Simulation summary

formula & space group & system & method & wavenumber of the lowest-lying optical phonon at the Brillouin zone centre (negative if imaginary) [cm^-1] & average electronic part of the relative permittivity & n$_{∞}$ (orientational average) \\
\hline
YSc$_{3}$O$_{8}$ & Cm & +0.8% biaxial strain in the (010) plane & GGA-PBEsol & 145.3 & 4.737 & 2.176 \\